Simulation summary

When a film of Bi<sub>2</sub>S<sub>3</sub>(100) [Pnma] on Cu<sub>2</sub>GeSe<sub>3</sub>(010) [Cc] is calculated with r2SCAN+rVV10, the work of separation W<sub>sep</sub> is 0.44 J/m2, the minimum interfacial distance is 2.27 Å and the interfacial dipole energy is -0.09 eV.
We ran r2SCAN with spin–orbit coupling on Sr3Si2P4 (space group C2/c) (remark: The undoped crystal's own electrons and holes change the coefficient by 10 μV/K or more up to 10¹⁸ per cm³ at 900 K, and the second set's often at heavier doping and lower temperature too. Those values hang on the gap, and on giving electrons and holes the same relaxation time. r2SCAN usually makes a gap too narrow. HSE06 gives these bands a gap of 1.56 eV) and found that its Seebeck coefficient at zero doping and T = 600 K is -646 μV/K and its Seebeck coefficient at zero doping and T = 900 K is -487 μV/K.
When beta-MoB (space group Cmcm) is calculated with r²SCAN, the heat of formation is -0.52 eV/atom. In experiments on MoB (phase not stated), the formation enthalpy is -0.455 eV/atom (298 K).
We ran r2SCAN+D3(BJ) on Ca substituting for Hf in 1T-HfTe2 (space group P-3m1) (1 in 9) and found that its density of electronic states g(E) within roughly 0.4 eV on either side of the Fermi level is 0.259 states/eV per atom.